With DFT-r2SCAN, we obtain for intermetallic La3CoSn in #2 a La 5d partial density of states at the Fermi level per eV per La atom of 0.74, a La 4f partial density of states at the Fermi level per eV per La atom of 0.082, a Co 3d partial density of states at the Fermi level per eV per Co atom of 0.64, a Sn 5s partial density of states at the Fermi level per eV per Sn atom of 0.017 and a Sn 5p partial density of states at the Fermi level per eV per Sn atom of 0.37. Calculations on a germanium substitutional (GeP) in black phosphorus (P) (at the defect's most favorable μ limit) with r2SCAN+rVV10 with HSE06 band edges yield a charge-state 0 formation energy (E_F at the VB maximum) of 0.64 eV and a charge-state -1 formation energy (E_F at the VB maximum) of 0.66 eV. With HSE06+BSE, we obtain for calcium tungstate in #13 a binding energy of the first direct exciton of 1.409 eV, a lowest optically allowed excitonic transition energy of 3.657 eV and a refractive index n at 589 nm with electron-hole interaction of 2.147. Measurements on CaWO4 (tetragonal, I41/a) find a refractive index of 1.92 (anisotropic). With DFT-r2SCAN, we obtain for the yttrium palladium germanide YPdGe3 in #65 a density of states at the Fermi level of 0.24 per eV per atom.